First-principles data

r2SCAN meta-GGA run on PtAg3Au12 in P4/mmm finished: real part of the relative permittivity at 633 nm = -11, ε″(633 nm) = 6.6
r2SCAN+rVV10 run on BaAg2Bi2 in P4/nmm finished: real part of the relative permittivity at 633 nm = 7.2, ε″(633 nm) = 15
r2SCAN meta-GGA run on NiZnP in F-43m finished: real part of the relative permittivity at 633 nm = 6.8, ε″(633 nm) = 4.9
r2SCAN meta-GGA run on Nb2Ni9Ga in P4/mmm finished: real part of the relative permittivity at 633 nm = 1.7, ε″(633 nm) = 38
r2SCAN meta-GGA run on Sc8CP3Se4 in R-3m finished: real part of the relative permittivity at 633 nm = 9.2, ε″(633 nm) = 6.5
r2SCAN meta-GGA run on ordered ZnGa2.25Al2.75 in Cmmm finished: real part of the relative permittivity at 633 nm = -46, ε″(633 nm) = 29
r2SCAN meta-GGA run on Ca4Pd2Au5 in P2/m finished: real part of the relative permittivity at 633 nm = -4.1, ε″(633 nm) = 11
r2SCAN meta-GGA run on TaRu3 in I4/mmm finished: real part of the relative permittivity at 633 nm = -4.3, ε″(633 nm) = 32
r2SCAN meta-GGA run on Zr2ZnAl in I4/mmm finished: real part of the relative permittivity at 633 nm = -0.47, ε″(633 nm) = 17
r2SCAN meta-GGA run on Mg2In9Ga in P4/mmm finished: real part of the relative permittivity at 633 nm = -43, ε″(633 nm) = 14
r2SCAN meta-GGA run on Ca2CoRh2Ir2B4 in Fmmm finished: real part of the relative permittivity at 633 nm = 3.4, ε″(633 nm) = 22
r2SCAN meta-GGA run on Ba2Pt4ZnSb3 in P-4m2 finished: real part of the relative permittivity at 633 nm = 0.78, ε″(633 nm) = 17